Simulation summary

| formula | symmetry | theory | remark | result |
|---|---|---|---|---|
| Ag₂SCl₆ | No. 12 | r2SCAN | - | volume of the conventional unit cell 416.2 Å³; number of formula units Z 2 |
| K₂FeCl₆ | No. 225 | PBE | - | volume of the conventional unit cell 956.9 Å³; number of atoms in the cell 36; volume per atom 26.58 Å³ |
| ordered Cs₀.₇₅Li₁.₂₅MoO₄ | No. 146 | r2SCAN | - | volume of the conventional unit cell (hexagonal axes) 1620 Å³; number of atoms in the cell 84 |
| AlAs | No. 136 | LDA | - | volume of the conventional unit cell (Z = 4) 188.6 Å³ |
| Sc₂ZrO₅ | No. 15 | r2SCAN | - | volume of the conventional unit cell (Z = 4) 398.4 Å³ |
| rock-salt RbH | - | PBE+D3 | - | volume of the conventional unit cell (Z = 4) 213.9 Å³; volume per atom 26.74 Å³ |
| MgZnW₂O₈ | No. 3 | PET-OMAD-S (machine-learned potential) | - | volume of the conventional unit cell 131.5 Å³; number of formula units Z 1 |
| NdCoGe₂ | No. 63 | SevenNet-l3i5 (machine-learned potential) | - | volume of the conventional unit cell (Z = 4) 301.0 Å³ |
| PbCd₅Te₆ | No. 146 | HSE06 | - | volume of the conventional unit cell (hexagonal axes) 1340 Å³; number of atoms in the cell 36; volume per atom 37.22 Å³ |
| MnFeGa2 | R-3m | r2SCAN | - | volume of the conventional unit cell (hexagonal axes, 156 atoms) 2142 Å³ |
| SrMg₂PtSi | No. 107 | r2SCAN | - | volume of the conventional unit cell (10 atoms) 221.6 Å³; volume per atom 22.16 Å³ |
| TiCr₂SiC₄ | No. 156 | BEEF-vdW | - | volume of the conventional unit cell 88.69 Å³; number of atoms in the cell 8; volume per atom 11.09 Å³ |
| CaTiO₃ | No. 57 | r2SCANh | - | volume of the conventional unit cell (Z = 8) 445.6 Å³; volume per atom 11.14 Å³ |
| Hf₂Ta₄W₇ | No. 166 | BEEF-vdW | - | volume of the conventional unit cell (hexagonal axes, 39 atoms) 708.2 Å³; volume per atom 18.16 Å³ |
| zinc-blende SiGe | F-43m | LAK | - | volume of the conventional unit cell 177.2 Å³; number of formula units Z 4; volume per atom 22.15 Å³ |
| LaCm(PO₄)₂ | No. 119 | r2SCAN | - | volume of the conventional unit cell 320.6 Å³; number of atoms in the cell 24 |
| CdMgSSe | No. 156 | PET-OMat-S+D3(BJ) (machine-learned potential) | - | volume of the conventional unit cell 101.9 Å³; number of formula units Z 1 |
| zircon (ZrSiO₄) | - | optB88-vdW | - | volume of the conventional unit cell (24 atoms) 266.6 Å³; volume per atom 11.11 Å³ |
| SrPbTiSnO₆ | No. 119 | MACE-MPA-0 (machine-learned potential) | - | volume of the conventional unit cell 262.6 Å³; number of formula units Z 2 |
| CdO | P42/mnm | PET-OMAD-S (machine-learned potential) | - | volume of the conventional unit cell 134.7 Å³; number of formula units Z 4 |
| LaNiO3 | R-3c | PET-OMat-S (machine-learned potential) | - | volume of the conventional unit cell (hexagonal axes, 30 atoms) 351.8 Å³ |
| Pd₆Ge₂Bi | No. 62 | r2SCAN+rVV10 | - | volume of the conventional unit cell (Z = 4) 577.4 Å³ |
| ordered Hf₀.₅Zr₀.₂₅Ti₀.₂₅S₂ | No. 6 | r2SCAN+D3(BJ) | - | volume of the conventional unit cell 262.9 Å³; number of atoms in the cell 12 |
| Sc3Be3Al2B | P-62m | PBE | - | volume of the conventional unit cell (Z = 1) 133.4 Å³; volume per atom 14.82 Å³ |
| Ca₅S₄Se | No. 12 | SevenNet-l3i5 (machine-learned potential) | - | volume of the conventional unit cell 479.8 Å³; number of formula units Z 2; volume per atom 23.99 Å³ |
| TaNbWP3 | Amm2 | SevenNet-0 (machine-learned potential) | - | volume of the conventional unit cell (Z = 4) 370.5 Å³; volume per atom 15.44 Å³ |
| TaC | No. 216 | LAK | - | volume of the conventional unit cell 114.1 Å³; number of formula units Z 4 |
| Sc₂N | No. 164 | r2SCAN | - | volume of the conventional unit cell 48.36 Å³; number of formula units Z 1 |
| Mn₂SSe | No. 166 | PBEsol | not the ground state | volume of the conventional unit cell (hexagonal axes) 195.5 Å³; number of formula units Z 3 |
| SnPb₅SeTe₂S₃ | No. 6 | r2SCAN | - | volume of the conventional unit cell 370.4 Å³; number of formula units Z 1 |
| ordered Mg₀.₂Cd₀.₈S₀.₂Se₀.₈ | No. 160 | HSE06 | - | volume of the conventional unit cell (hexagonal axes, 30 atoms) 832.1 Å³ |
| BeSO4 | I-4 | r2SCAN | - | volume of the conventional unit cell 139.6 Å³; number of atoms in the cell 12 |